## monolayer phosphorene stacked on monolayer Mo0.5W0.5S2
r2SCAN+rVV10 with HSE06 band edges results
CBO (phosphorene − Mo0.5W0.5S2): 0.155 eV

## monolayer HfSe2 stacked on monolayer WS2
r2SCAN+rVV10 with HSE06 band edges results
CBO (HfSe2 − WS2): -0.930 eV

## monolayer HfSeS stacked on monolayer PdS2
r2SCAN+rVV10 with HSE06 band edges results
CBO (HfSeS − PdS2): -0.711 eV

## monolayer PtSTe stacked on monolayer PtS2
r2SCAN+rVV10 with HSE06 band edges results
CBO (PtSTe − PtS2): 0.260 eV